When NbRuCuSn (F-43m) is calculated with r²SCAN (remark: elastically unstable), the volumetric mass density is 9.88 g/cm^3. When YFe2 (I4_1/amd) is calculated with r²SCAN, the volumetric mass density is 6.68 g/cm^3. We ran r2SCAN+U on BaV4O11 (Cmc21) and found that its volumetric mass density is 3.58 g/cm^3 and its formation energy with respect to competing phases is 94 meV atom⁻¹. When Sr7Si21N32 (Pm) is calculated with r²SCAN, the volumetric mass density is 3.78 g/cm^3, the formation energy with respect to competing phases is 33 meV atom⁻¹ and the atomisation energy per atom is 5.73 eV/atom.